DFT results

Within r2SCAN meta-GGA, ThNiIn (P-62m) is found to have a mass density of 10.48 g/cm^3, an energy above the convex hull of competing phases of -26 meV atom⁻¹, an energy of cohesion of 4.85 eV/atom and an electronic density of states at the Fermi level N(E_F) of 0.51 per eV per atom.
CeMgAg2 (Fm-3m) was studied in DFT (PBE), where its mass density equals 6.87 g/cm^3, its energy above the convex hull of competing phases equals 18 meV atom⁻¹, its energy of cohesion equals 2.92 eV/atom and its electronic density of states at the Fermi level N(E_F) equals 2.22 per eV per atom.
GeI2 (germanium(II) iodide) (P4_12_12) was studied in r2SCAN meta-GGA, where its mass density equals 4.59 g/cm^3, its energy above the convex hull of competing phases equals 62 meV atom⁻¹ and its energy of cohesion equals 2.38 eV/atom. In experiments on GeI2 (P-3m1), the cohesive energy is 2.31 eV per atom (heats of formation).
Within r2SCAN meta-GGA, TiMn2Fe4Ga6 (Immm) is found to have a mass density of 7.40 g/cm^3, an energy of cohesion of 3.82 eV/atom and an electronic density of states at the Fermi level N(E_F) of 0.379 per eV per atom.
LuNiF7 (P2_1) (without spin polarization) was studied in r2SCAN+U, where its mass density equals 5.54 g/cm^3.
CsNi8Bi8 (P422) was studied in r2SCAN+rVV10, where its mass density equals 9.32 g/cm^3, its energy above the convex hull of competing phases equals 41 meV atom⁻¹, its energy of cohesion equals 3.58 eV/atom and its electronic density of states at the Fermi level N(E_F) equals 0.61 per eV per atom.
Within r2SCAN+rVV10, Ag2NiBr6 (R-3) is found to have a mass density of 5.45 g/cm^3, an energy above the convex hull of competing phases of 43 meV atom⁻¹, an energy of cohesion of 2.63 eV/atom and an electronic density of states at the Fermi level N(E_F) of 0.68 per eV per atom.
Cs4MoO5 (I4) was studied in r2SCAN meta-GGA, where its mass density equals 5.04 g/cm^3, its energy above the convex hull of competing phases equals 21 meV atom⁻¹ and its energy of cohesion equals 4.22 eV/atom.
Within r2SCAN meta-GGA, HfWCN (P3m1) is found to have a mass density of 14.42 g/cm^3, an average nearest-neighbor distance of 2.213 Å, a unit-cell edge length a of 2.987 Å, a c-axis lattice parameter of 5.788 Å and a mean bond length between the W site and its 6 nearest neighbours of 2.183 Å.
MoBr3 (molybdenum(III) bromide) (P-62m) was studied in r2SCAN+rVV10, where its mass density equals 4.86 g/cm^3 and its energy of cohesion equals 3.38 eV/atom. Experiment gives MoBr3 (phase not stated) a density of 4.89 g/cm³.
Within DFT (PBEsol), TiMoHfC (P63mc) is found to have a mass density of 9.464 g/cm^3, an average nearest-neighbor distance of 2.328 Å, a unit-cell edge length a of 3.020 Å, a c-axis lattice parameter of 14.85 Å and a mean bond length between the Hf site and its 12 nearest neighbours of 3.052 Å.
chalcopyrite beryllium silicon nitride (I-42d) was studied in r2SCAN meta-GGA, where its mass density equals 3.25 g/cm^3, its energy above the convex hull of competing phases equals -141 meV atom⁻¹ and its energy of cohesion equals 5.91 eV/atom. In the lab, BeSiN2 (wurtzite, P63mc) shows a density of 3.24 g/cm³ (X-ray density).